Simulation summary

| Formula | Space group | Method | Remark | Result |
|---|---|---|---|---|
| tetragonal GaNi2Pd | P4/mmm | revTPSS | - | magnetic moment 0.83 μB per formula unit |
| cubic AlLiMgPt | F-43m | DFT-r2SCAN | - | total magnetic moment 0.00 μB/formula unit |
| orthorhombic InLaS4Sr | Pmc2_1 | r2SCAN+rVV10 | - | total magnetic moment 0.00 μB per formula unit |
| Ni2ScIn2SnO8 | C2/m | DFT-r2SCAN | - | total spin moment 3.57 μB/formula unit |
| orthorhombic Cu3S4Sn | Pmm2 | r2SCAN+rVV10 | - | magnetic moment 0.00 μB per formula unit |
| orthorhombic GaNiY | Pnma | DFT-r2SCAN | - | magnetic moment 0.00 μB per formula unit |
| SrAg2NiF6 | P21/c | r2SCAN+U | - | total magnetic moment 2.0 μB per formula unit |
| monoclinic AgC32Co8Li7O32 | Cm | DFT-r2SCAN | - | total magnetic moment 0.00 μB per formula unit |
| FeAu4 | R-3m | DFT-r2SCAN | another spin order may be lower | net magnetic moment 3.18 μB/formula unit |
| trigonal S5TeTiV2 | P3m1 | DFT (LDA) | another spin order may be lower | net moment 1.31 μB per formula unit |
| orthorhombic F7Lu2Rb | Cmmm | DFT-r2SCAN | - | total spin moment 0.00 μB per formula unit |
| orthorhombic BaN2OW | Cmc2_1 | DFT-r2SCAN | - | net moment 0.00 μB per formula unit |
| pyrochlore calcium pyrotantalate | - | DFT-r2SCAN | - | magnetic moment 0.00 μB per formula unit |
| HoZnSbO | P4/nmm | DFT-r2SCAN | 4f moments left out | total spin moment per formula unit 0.00 μB |
| trigonal Li2O9Ti4 | P-3c1 | r2SCANh | - | net moment per formula unit 0.00 μB |
| tetragonal CaPbS2 | I4_1/amd | r2SCAN+rVV10 | - | total magnetic moment per formula unit 0.00 μB |
| Hf2TaC | P63/mmc | DFT-r2SCAN | - | total magnetic moment 0.00 μB/formula unit |
| hexagonal HfSn2 | P6_222 | DFT-r2SCAN | - | magnetic moment per formula unit 0.00 μB |
| hexagonal B5CMg3 | P-62m | DFT-r2SCAN | - | total magnetic moment per formula unit 0.00 μB |
| cubic CoFePd2 | Fm-3m | DFT-PBEsol | another spin order may be lower | total magnetic moment per formula unit 5.57 μB |
| monoclinic As16Mg15P16PbSn16 | C2 | HSEsol | - | magnetic moment 0.00 μB per formula unit |
| trigonal AgAuCe2Sn2 | P3m1 | WC | another spin order may be lower | magnetic moment 1.95 μB per formula unit |
| Rb3Mo2HBr8 | Cm | r2SCAN+U+rVV10 | - | net magnetic moment 0.00 μB/formula unit |
| rhombohedral NaO6RbRu2 | R3 | DFT-r2SCAN | - | total magnetic moment per formula unit 0.00 μB |
| tetragonal Ni4Pt | I4/m | r2SCAN+rVV10 | - | total magnetic moment per formula unit 3.39 μB |
| rhombohedral Hf2HgO6Sr | R32 | DFT-PBE | - | total magnetic moment 0.00 μB/formula unit |
| Rb2SiH6 | Fm-3m | r2SCAN+rVV10 | - | net moment 0.00 μB/formula unit |
| tetragonal Br4Cs2F2V | I4/mmm | DFT-r2SCAN | another spin order may be lower | total magnetic moment 1.00 μB/formula unit |
| orthorhombic CCr6Ga2GeN2 | Cmcm | DFT-r2SCAN | - | total spin moment 0.00 μB per formula unit |
| trigonal AlCu5FeGa3O13Sc2 | P3m1 | r2SCAN+U | - | net moment per formula unit 0.00 μB |
| monoclinic Cs2Se4Si | C2/m | r2SCAN+rVV10 | - | total magnetic moment 0.00 μB/formula unit |
| orthorhombic GaHf3N5 | Cmcm | DFT-r2SCAN | - | magnetic moment 0.00 μB per formula unit |